| Compound | Space group | System | Theory | Result |
|---|---|---|---|---|
| NiCuAl | Imma | - | r²SCAN | lowest optical phonon at the zone centre (negative if imaginary) -105.4 cm⁻¹ |
| In5AlSb6 | P-4m2 | - | r²SCAN | lowest optical phonon at the zone centre (negative if imaginary) 33.05 cm⁻¹; mean lattice thermal conductivity at 300 K 10.70 W/(m K); lattice thermal conductivity across the c axis at 300 K 11.84 W/(m K); mean lattice thermal conductivity at 300 K with a single isotope of each element 10.76 W/(m K) |
| Li₃Tl | Fm-3m | +0.5% biaxial strain in the (111) plane | HISS | lowest optical phonon at the zone centre (negative if imaginary) 180.8 cm⁻¹ |
| Ta4CoSi | I422 | -0.8% uniaxial strain along [110] | r²SCAN | lowest optical phonon at the zone centre (negative if imaginary) 91.93 cm⁻¹ |
| Cs2MoOBr5 | I4mm | - | HSE | lowest optical phonon at the zone centre (negative if imaginary) 11.58 cm⁻¹ |
| MgHg₂Zn₃O₆ | P3m1 | - | GGA-PBEsol | lowest optical phonon at the zone centre (negative if imaginary) 11.85 cm⁻¹ |
| LaIrAsO | P4/nmm | - | GGA-PBEsol | lowest optical phonon at the zone centre (negative if imaginary) 62.82 cm⁻¹; resistivity from phonons at 300 K (in the basal plane) 40.36 μΩ cm; resistivity from phonons at 300 K (along c) 754.8 μΩ cm; electron-phonon coupling constant λ 0.471; electrons' mean free path at 300 K 4.275 nm |
| CdPb₃Sn₂S₆ | Pm | at 1.5 GPa | SevenNet-0 (machine-learned potential) | lowest optical phonon at the zone centre (negative if imaginary) 21.07 cm⁻¹ |
| VNi₅ | C2/m | - | MACE-MPA-0 (machine-learned potential) | lowest optical phonon at the zone centre (negative if imaginary) 159.4 cm⁻¹ |
| In₄AsP₃ | Pm-3m | -2% uniaxial strain along [110] | PET-OMat-S (machine-learned potential) | lowest optical phonon at the zone centre (negative if imaginary) 28.61 cm⁻¹ |
| LuScSi | I4/mmm | - | GGA-PBEsol | lowest optical phonon at the zone centre (negative if imaginary) 81.77 cm⁻¹ |
| β-Sn | I4₁/amd | - | optB88-vdW | lowest optical phonon at the zone centre (negative if imaginary) 42.45 cm⁻¹ |
| InAl3P3Bi | P3m1 | at 1.5 GPa | GGA-PBEsol | lowest optical phonon at the zone centre (negative if imaginary) 33.06 cm⁻¹ |
| Rb₃CuI₂ | Immm | on the lattice of Rb3AuI2 | PET-MAD-S 1.6 (machine-learned potential) | lowest optical phonon at the zone centre (negative if imaginary) 26.12 cm⁻¹ |
| C₁₃H₁₀P₄O₅ | C2 | - | rVV10 | lowest optical phonon at the zone centre (negative if imaginary) -36.51 cm⁻¹ |
| B3N2P | I-4m2 | +0.75% biaxial strain in the (110) plane | r²SCAN | lowest optical phonon at the zone centre (negative if imaginary) 366.0 cm⁻¹ |